Calculated properties

| formula | space group | case | theory | avg. screening shift (Re 4f7/2) [eV] |
|---|---|---|---|---|
| HRe₃Se₄ | P1̄ | element: Re | DFT (r2SCAN) | 0.45 |